First-principles data

Crystal	Symmetry	Method	CIE L*	CIE a*	Yellowness (b*)	C*<sub>ab</sub>
Ir<sub>5</sub>Nb<sub>4</sub>Zr	P4/mmm, no. 123	DFT (r2SCAN)	79	-2	-5	5
Ca2Ni4Sn3Ge	P-4m2	DFT (r2SCAN)	78	2	15	15
Ca2HfTiP4	P2/m	DFT (r2SCAN)	66	8	5	9
Co<sub>4</sub>MgGe<sub>6</sub>	I-42m, no. 121	DFT (r2SCAN)	75	-2	-1	2
TaVRu	I4mm	DFT (r2SCAN)	81	-1	-1	2
Bi<sub>3</sub>LaBa<sub>4</sub>O<sub>12</sub>	Im-3m, no. 229	DFT (r2SCAN)	49	-4	1	4
Rh<sub>2</sub>YB<sub>2</sub>	Fddd, no. 70	DFT (r2SCAN)	71	0.00	-5	5
Au<sub>3</sub>Bi<sub>4</sub>O<sub>12</sub>	Im-3, no. 204	DFT (r2SCAN)	61	-16	12	20
ZrHf<sub>2</sub>O	Pnna, no. 52	DFT (r2SCAN)	76	0.00	1	1
SnAg<sub>15</sub>Mg<sub>4</sub>	P4/mmm, no. 123	DFT (r2SCAN)	90	8	12	14
YRhPtSi2	P4/nmm	DFT (r2SCAN)	74	4	2	5
GaAu<sub>4</sub>Sr<sub>2</sub>Ge<sub>3</sub>	P-4m2, no. 115	DFT (r2SCAN)	78	0.00	4	4